InGa3AlP4As in Cm, monoclinic; DFT (PBEsol); volume of the unit cell: 432.1 Å³; number of formula units Z: 2; volume per atom: 21.60 Å³
GeMoO5 in P21/c, monoclinic; r²SCAN+rVV10; volume of the unit cell: 289.2 Å³; number of atoms in the cell: 28
δ1-molybdenum mononitride; DFT (r2SCAN); volume of the unit cell: 20.23 Å³; number of atoms in the cell: 2
cadmium stannate in Pbam, orthorhombic; DFT (r2SCAN); volume of the unit cell: 177.5 Å³; number of formula units Z: 2
Na2NiVO4 in Imma, orthorhombic; PBE+U; volume of the unit cell (32 atoms): 339.5 Å³
TbYB4 in P6/mmm, hexagonal; r²SCAN+rVV10; volume of the unit cell: 73.02 Å³; number of formula units Z: 1
K3NbS4 in I-43m, cubic; DFT (PBEsol); volume of the unit cell: 451.2 Å³; number of formula units Z: 2
post-perovskite CaPtO3; hybrid DFT (HSE06); volume of the unit cell (Z = 4): 226.8 Å³
Li2Tl2GeTe4 in C222, orthorhombic; r²SCAN+rVV10; volume of the unit cell: 570.4 Å³; number of atoms in the cell: 18; volume per atom: 31.69 Å³
LaNpAu4Ge4 in Cmmm; MACE-MPA-0 (machine-learned potential); volume of the unit cell (20 atoms): 418.2 Å³
Ni3In2Bi5 in C2/m; r²SCAN+rVV10; volume of the unit cell (Z = 8): 1902 Å³; volume per atom: 23.78 Å³
Ag3Cu3Sn2 in Pmm2; PET-OMat-S (machine-learned potential); volume of the unit cell: 136.8 Å³; number of formula units Z: 1